First-principles data

1. ZrO(C4O4) (P1): r2SCAN+rVV10 cell volume V 127.6 Å³, number of atoms in the cell 10
2. Ba2Pb2P2O (I4/mmm): r2SCAN unit cell volume (14 atoms) 394.9 Å³
3. gamma-MgH2 (Pbcn): r2SCAN unit cell volume 118.0 Å³, number of atoms in the cell 12
4. Ga3Al2N4Sb (Cm): r2SCAN unit cell volume 267.5 Å³, number of formula units Z 2
5. GeSn4S7Se3 (P3m1): rev-vdW-DF2 unit cell volume (15 atoms) 349.6 Å³
6. Ta2Ni3Si (P6_3/mmc): r2SCAN conventional cell volume (Z = 2) 154.0 Å³
7. InGaO3 (R3m): MACE-MPA-0 (machine-learned potential) unit cell volume (hexagonal axes) 184.8 Å³, number of atoms in the cell 15
8. In2Al4N5Sb (P3m1): rev-vdW-DF2 volume of the conventional unit cell (12 atoms) 175.1 Å³, volume per atom 14.59 Å³
9. TaVN (P3m1): r2SCAN volume of the unit cell 35.92 Å³, number of atoms in the cell 3
10. Ag4O(NO3)2 (P-4n2): HSE06 cell volume (26 atoms) 449.3 Å³
11. Ba4Mn3ScO12 (R-3m): r2SCAN+U unit cell volume (hexagonal axes, 60 atoms) 796.8 Å³
12. CoSnTa2O8 (P-421m): r2SCAN+U unit cell volume 278.9 Å³, number of formula units Z 2
13. In2AlBSb4 (Amm2): r2SCAN cell volume (16 atoms) 465.6 Å³
14. SiSn (Fm-3m): CHGNet 0.3.0 (machine-learned potential) unit cell volume 193.0 Å³, number of formula units Z 4
15. AuNiAgIn (F222): HSE06 unit cell volume 263.6 Å³, number of formula units Z 4
16. WC-type NbN (P-6m2): r2SCAN unit cell volume (Z = 1) 21.72 Å³, volume per atom 10.86 Å³
17. Ca3Ni2Ge8 (Cmmm): r2SCAN cell volume (26 atoms) 503.9 Å³
18. Ta3Nb2Mo (Cmmm): MACE-MPA-0 (machine-learned potential) unit-cell volume (Z = 2) 213.5 Å³
19. Pt6Cu5 (P1): r2SCAN unit cell volume 151.2 Å³, number of atoms in the cell 11
20. Sn (C2/m): PBEsol unit-cell volume 445.4 Å³, number of atoms in the cell 12
21. PbSi5C3Ge3 (Pm): PBEsol volume of the conventional unit cell (12 atoms) 193.9 Å³
22. BaPd2As2 (P4/mmm): r2SCAN unit cell volume (5 atoms) 111.3 Å³
23. Ba2CuGe (R3m): r2SCAN+rVV10 cell volume (hexagonal axes, Z = 3) 450.2 Å³, volume per atom 37.52 Å³
24. Fr2HfF6 (P-3m1): HSE06 unit-cell volume (Z = 1) 192.4 Å³, volume per atom 21.38 Å³
25. ZnSiO2 (R-3m): r2SCAN volume of the conventional unit cell (hexagonal axes, Z = 6) 299.8 Å³
26. InAl2NAs2 (Cm): r2SCAN+SOC unit cell volume (Z = 2) 232.0 Å³
27. CuIn7Se10 (P1): r2SCAN unit cell volume 540.2 Å³, number of atoms in the cell 18
28. LaRhTeO6 (P-31c): r2SCAN+rVV10 cell volume V 244.6 Å³, number of formula units Z 2, volume per atom 13.59 Å³
29. Mn4CoGa (Imm2): r2SCAN unit cell volume (Z = 4) 323.8 Å³, volume per atom 13.49 Å³
30. Hf2TaAu (P4/mmm): r2SCAN cell volume V 78.60 Å³, number of atoms in the cell 4, volume per atom 19.65 Å³
31. Rb2TaBr5Cl (I4mm): r2SCAN+rVV10 unit cell volume (18 atoms) 566.3 Å³
32. Tl3PbAl7S13 (R3c): r2SCAN unit cell volume (hexagonal axes, Z = 6) 3924 Å³, volume per atom 27.25 Å³